Calculated properties

Within PBEsol, monoclinic Mg3 S2 Se4 Zn3 [Cm] (uniaxially strained by +2% along [010], zero transverse strain) is found to have a lowest zone-center optical phonon frequency (negative if imaginary) of 51.91 cm⁻¹.
trigonal Ba1 Fe1 Ru1 Se6 [P312] was studied in PBEsol, where its lowest zone-center optical phonon frequency (negative if imaginary) equals -36.69 cm⁻¹.
ZrPt2S2Te4 [P3m1] (+1.5% biaxial strain in the (0001) plane) was studied in r2SCAN+rVV10, where its lowest zone-center optical phonon frequency (negative if imaginary) equals 25.05 cm⁻¹.
BaInZn2Ge [Imm2] was studied in PBEsol, where its lowest zone-center optical phonon frequency (negative if imaginary) equals 63.67 cm⁻¹, its electron-phonon coupling constant λ equals 0.368 and its average distance an electron travels between collisions at 300 K equals 9.721 nm.
monoclinic Ge1 Si1 Sn1 [C2/m] (ε_biax = -0.8% in the (100) plane) was studied in r2SCAN, where its lowest zone-center optical phonon frequency (negative if imaginary) equals 59.84 cm⁻¹.
Within HSE06, monoclinic Cl4 Cs1 K2 Tl1 [P2/m] is found to have a lowest zone-center optical phonon frequency (negative if imaginary) of 27.88 cm⁻¹.
Within HSE06, Nb3Rh [Pm-3n] (-0.5% uniaxial strain along [110]) is found to have a lowest zone-center optical phonon frequency (negative if imaginary) of 111.9 cm⁻¹.
trigonal Cl6 Cs2 In1 Li1 [P-3m1] (ε_[1-100] = +0.75%, uniaxial) was studied in PET-OMat-S (machine-learned potential), where its lowest zone-center optical phonon frequency (negative if imaginary) equals 27.34 cm⁻¹.
C40 CrSi2 [P6222] (uniaxially strained by +4.5% along [11-20], zero transverse strain) was studied in r2SCAN, where its lowest zone-center optical phonon frequency (negative if imaginary) equals 199.8 cm⁻¹.
monoclinic Fe1 Mn2 Ni8 Pt1 [Cm] was studied in PET-OMat-S (machine-learned potential), where its lowest zone-center optical phonon frequency (negative if imaginary) equals 103.4 cm⁻¹.
Within SevenNet-l3i5 (machine-learned potential), rhombohedral Ta2 V2 W1 [R-3m] is found to have a lowest zone-center optical phonon frequency (negative if imaginary) of 102.9 cm⁻¹.
rhombohedral Cl6 Na2 Pb1 Sn1 [R3] was studied in r2SCAN, where its lowest zone-center optical phonon frequency (negative if imaginary) equals 52.41 cm⁻¹, its ⟨ε∞⟩ equals 3.362, its mean long-wavelength refractive index equals 1.833 and its extraordinary minus ordinary refractive index equals -0.005.
orthorhombic Sc3 Zr1 [Cmmm] was studied in PET-OMat-S (machine-learned potential), where its lowest zone-center optical phonon frequency (negative if imaginary) equals 71.98 cm⁻¹.
Within HSE06, hexagonal Nb1 Ru5 [P-62m] is found to have a lowest zone-center optical phonon frequency (negative if imaginary) of 161.3 cm⁻¹.
Within PBEsol, monoclinic Au1 Pd3 Sn1 [C2/c] is found to have a lowest zone-center optical phonon frequency (negative if imaginary) of 40.04 cm⁻¹.
hexagonal Hf2 In1 N1 [P63/mmc] (ε_biax = +1% in the (11-20) plane) was studied in r2SCAN, where its lowest zone-center optical phonon frequency (negative if imaginary) equals 49.42 cm⁻¹.